Computed values

When TiV2Rh (space group F-43m) is calculated with r2SCAN with spin–orbit coupling, the local orbital moment on Rh for spin quantisation along the a axis is 0.010 Bohr magnetons.

We ran r2SCAN with spin–orbit coupling on Co2GaNSr (space group Cmcm) and found that its local orbital moment on Co for spin quantisation along the a axis is 0.069 Bohr magnetons.

We ran r2SCAN with spin–orbit coupling on Co2IrNb2 (space group P4/mbm) and found that its μ_orb of Nb (spins ∥ c) is -0.004 Bohr magnetons, its local orbital moment on Nb for spin quantisation along the a axis is 0.001 Bohr magnetons and its local orbital moment on Co for spin quantisation along the a axis is 0.045 Bohr magnetons.

We ran r2SCAN with spin–orbit coupling on CoIrV (space group P63/mmc) and found that its μ_orb of V (spins ∥ c) is 0.014 Bohr magnetons, its μ_orb of Co (spins ∥ c) is 0.013 Bohr magnetons, its local orbital moment on V for spin quantisation along the a axis is 0.002 Bohr magnetons and its local orbital moment on Co for spin quantisation along the a axis is 0.041 Bohr magnetons.